First-principles data

Formula & Space group & Case & Functional & Remark & Result \\
\hline
Fm-3m VN(100) on F-43m InP(110), fit 2 & - & - & r²SCAN+rVV10 with HSE06 band edges & this method failed a lab check: a barrier's change between two metals on one substrate & Schottky barrier height for electrons 0.490 eV; Schottky barrier height for holes 0.892 eV \\
orthorhombic LuTaN$_{2}$O & Ima2 & lattice parameters set to LaTaN$_{2}$O values & DFT-r2SCAN & without LO-TO splitting & highest-frequency Γ mode without LO–TO splitting 840 cm⁻¹ \\
C26H20N2 & C2 & - & r²SCAN+rVV10 & - & average Bader volume of C 10.6 Å3; average Bader volume of H 6.6 Å3; average Bader volume of N 15.0 Å3 \\
RbHg2F8 & C2/m & - & r²SCAN+rVV10 & - & ω$_{p}$ 0.42 eV; Fermi velocity v$_{F}$ (rms) 0.37 ×10⁵ m/s; ρλ 115 ×10⁻¹⁶ Ω m²; lowest free-carrier plasma energy 0.18 eV; ω$_{p}$,max 0.51 eV; ρλ along the most favorable axis 77.9 ×10⁻¹⁶ Ω m² \\